DFT results

Q: What does PBEsol+DMFT at 600 K with a fixed double counting give for L21 Fe₂GaV (double counting: fixed, bands: pbesol, kelvin: 600)?
A: The magnetic ions' share of the states at the poorer edge of the gap by DMFT, taken as 0 if there is no gap or a wide band sets it is 0.00 % and the mean lasting moment of the Fe atoms by DMFT is 0.19 μB.

Q: What does r²SCAN+DMFT at 600 K with a fixed double counting give for tetragonal CCoY (#131) (double counting: fixed, bands: r2scan, kelvin: 600)?
A: The magnetic ions' share of the states at the poorer edge of the gap by DMFT, taken as 0 if there is no gap or a wide band sets it is 0.00 %.